DFT results

CuCr3(PO4)4 (Pm) by r²SCAN+U => constant-volume heat capacity at 50 K 31 J/(mol K), constant-volume heat capacity at 100 K 125 J/(mol K), constant-volume heat capacity at 200 K 283 J/(mol K), constant-volume heat capacity at 298 K 384 J/(mol K), constant-volume heat capacity at 600 K 518 J/(mol K), constant-volume heat capacity at 1000 K 566 J/(mol K)